1. NiAl2 in Fm-3m: BLYP cell volume V 190.5 Å³, number of formula units Z 4
2. Zr2Te2Se in P-3m1: r2SCAN+rVV10 cell volume V (Z = 1) 133.4 Å³
3. Nb7Co6Au8Sn7 in Amm2: r2SCAN+rVV10 unit cell volume (Z = 2) 975.5 Å³
4. Ag2InGaO4 in P-3m1: r2SCAN cell volume 106.6 Å³, number of formula units Z 1, volume per atom 13.33 Å³
5. BaPbCu2O4 in Amm2: MACE-MPA-0 (machine-learned potential) cell volume V 258.9 Å³, number of formula units Z 2, volume per atom 16.18 Å³
6. Mn4Zn3GaGe4 in Amm2: HSE06 (remark: doubtful) unit cell volume (24 atoms) 412.6 Å³
7. VMn2Sb3 in P63/mmc: r2SCAN conventional cell volume (Z = 2) 257.0 Å³
8. FeZn8 in Immm: r2SCAN unit cell volume (18 atoms) 249.5 Å³
9. Ti3Al in P63/mmc: r2SCAN cell volume V (Z = 2) 133.0 Å³
10. Mg3RhAg2 in P4/mmm: r2SCAN conventional cell volume (Z = 1) 101.5 Å³
11. Li2MgH4 in I4/mmm: HSE06 unit cell volume (Z = 2) 144.0 Å³, volume per atom 10.29 Å³
12. LiBe2BO4 in Pc: r2SCANh unit cell volume (16 atoms) 110.9 Å³
13. LiAuSe4 in P21/m: r2SCAN+rVV10 unit cell volume (12 atoms) 278.0 Å³, volume per atom 23.17 Å³
14. Mn3Fe2Si3 in P63/mcm: r2SCAN cell volume V 194.9 Å³, number of formula units Z 2, volume per atom 12.18 Å³
15. HfVOs4 in P63/mmc: PBE unit-cell volume (24 atoms) 387.1 Å³, volume per atom 16.13 Å³
16. Sc4CNS2 in P2/m: HISS unit cell volume 116.4 Å³, number of atoms in the cell 8, volume per atom 14.55 Å³
17. TaWSSe3 in P3m1: PBE+D3(BJ) conventional cell volume (6 atoms) 119.3 Å³
18. K2CuNbSe4 in Fddd: PBE unit-cell volume (Z = 8) 1949 Å³, volume per atom 30.46 Å³
19. ordered Cd0.8Hg0.2Te in Imm2: Stillinger-Weber (force field) cell volume V 678.5 Å³, number of atoms in the cell 20
20. TlTiO(PO4) in Pna21: r2SCANh unit cell volume 883.8 Å³, number of formula units Z 8, volume per atom 13.81 Å³
21. Y2S2Te in Immm: PET-OMat-S (machine-learned potential) unit cell volume 304.4 Å³, number of formula units Z 2, volume per atom 30.44 Å³
22. titanite (calcium titanium silicate) in C2/c: r2SCAN+rVV10 cell volume 364.5 Å³, number of formula units Z 4
23. TlKCl2 in R-3m: PBEsol conventional cell volume (hexagonal axes) 374.0 Å³, number of atoms in the cell 12
24. Al6N5P in Cm: PBE unit cell volume 289.7 Å³, number of atoms in the cell 24